Computed values

We ran r2SCAN with HSE06 band edges on Eu on Sr's site in SrTiO3 in R-3c (remark: By its imaginary polar vibration the perfect crystal would distort at 0 K, and these numbers are for the undistorted form) and found that its donor level (+1/0) above Ev is 2.21 eV and its donor level (+1/0) below Ec is 1.20 eV.
We ran DFT (r2SCAN) on the Fe–Hf complex (Fe_Ga–Hf_Ga) in beta-Ga2O3 and found that its donor level (+1/0) above Ev is 2.63 eV.
We ran hybrid DFT (HSE06) on an O-on-I antisite (O_I) in DyBi2O4I in P4/mmm (remark: 4f levels left out) and found that its transition level (+1/-1) above Ev is 0.87 eV and its transition level (+1/-1) below Ec is 1.30 eV.
We ran r2SCAN with HSE06 band edges on a vacancy on the P sublattice (V_P) in BaSi2P2 in P42mc and found that its donor level (+1/0) above Ev is 0.57 eV, its donor level (+1/0) below Ec is 0.77 eV, its acceptor level (0/-1) above Ev is 0.86 eV and its acceptor level (0/-1) below Ec is 0.48 eV.
We ran r2SCAN+rVV10 with HSE06 band edges on Li on Cd's site in HgCd3Se4 in P-43m (remark: further charges may be stable) and found that its transition level (+1/-1) above Ev is 0.06 eV and its transition level (+1/-1) below Ec is 1.01 eV.
When O vacancy in Ca2GeO4 in Pnma (site 8d at 0.16 0.54 0.28) is calculated with DD-RSH-CAM (remark: further charges may be stable), the transition level (+2/0) above Ev is 4.34 eV and the transition level (+2/0) below Ec is 3.35 eV.
We ran hybrid DFT (HSE06) on the S–Si complex (S_O–Si_Hf) in monoclinic HfO2 in P21/c (remark: some electrons of S_O–Si_Hf(-2) may be the host's own; a level of S_O–Si_Hf may be missing) and found that its transition level (0/-2) above Ev is 5.36 eV and its transition level (0/-2) below Ec is 0.33 eV.
When a vacancy on the Mg sublattice (V_Mg) in MgHg2CdTe4 in I-42m is calculated with r2SCAN+rVV10 with HSE06 band edges (remark: further charges may be stable), the transition level (+2/0) above Ev is 0.16 eV, the transition level (+2/0) below Ec is 0.96 eV, the transition level (0/-2) above Ev is 0.42 eV and the transition level (0/-2) below Ec is 0.69 eV.
When a vacancy on the C sublattice (V_C) in LiB13C2 in Imma is calculated with r2SCAN with HSE06 band edges, the double acceptor level (-1/-2) above Ev is 1.98 eV and the double acceptor level (-1/-2) below Ec is 1.41 eV.
We ran DD-RSH-CAM on Mn on Te's site in Te2SeO7 in Pmn21 and found that its donor level (+1/0) above Ev is 0.96 eV, its donor level (+1/0) below Ec is 4.90 eV, its acceptor level (0/-1) above Ev is 1.13 eV, its acceptor level (0/-1) below Ec is 4.74 eV, its double acceptor level (-1/-2) above Ev is 5.67 eV and its double acceptor level (-1/-2) below Ec is 0.19 eV.
We ran hybrid DFT (HSE06) on N at the S position (N_S) in YIn3S6 in P21/m (Wyckoff 2e, x = 0.96, y = 0.25, z = 0.1) and found that its triple donor level (+3/+2) above Ev is 0.18 eV, its triple donor level (+3/+2) below Ec is 1.79 eV, its double donor level (+2/+1) above Ev is 0.58 eV, its double donor level (+2/+1) below Ec is 1.39 eV, its transition level (+1/-1) above Ev is 1.06 eV and its transition level (+1/-1) below Ec is 0.91 eV.
We ran r2SCAN with HSE06 band edges on a Sr-on-Ba antisite (Sr_Ba) in Ba2SrO3 in Immm and found that its donor level (+1/0) above Ev is 0.11 eV and its donor level (+1/0) below Ec is 3.43 eV.
When H at an interstitial site (H_i) in B2AsP in P-4m2 is calculated with r2SCAN with HSE06 band edges, the donor level (+1/0) above Ev is 0.67 eV, the donor level (+1/0) below Ec is 1.14 eV, the acceptor level (0/-1) above Ev is 1.59 eV and the acceptor level (0/-1) below Ec is 0.21 eV.
When a Sn self-interstitial (Sn_i) in perovskite CaSnO3 is calculated with hybrid DFT (HSE06) (remark: further charges may be stable), the transition level (+4/+2) above Ev is 2.34 eV, the transition level (+4/+2) below Ec is 1.85 eV, the double donor level (+2/+1) above Ev is 4.10 eV, the double donor level (+2/+1) below Ec is 0.09 eV, the donor level (+1/0) above Ev is 4.16 eV and the donor level (+1/0) below Ec is 0.02 eV.
When the C–Mg complex (C_N–Mg_B) in h-BN is calculated with hybrid DFT (HSE06) (remark: C_N–Mg_B(-1) has rearranged away from the named sites), the acceptor level (0/-1) above Ev is 2.26 eV and the acceptor level (0/-1) below Ec is 3.29 eV.
When C at the P position (C_P) in ZnAlPSe in R3m is calculated with DD-RSH-CAM, the acceptor level (0/-1) above Ev is 0.09 eV and the acceptor level (0/-1) below Ec is 3.12 eV.